Formula; Space group; Method; Surface energy [J/m2]
GeRh3(112); I4/mcm; r²SCAN; 2.08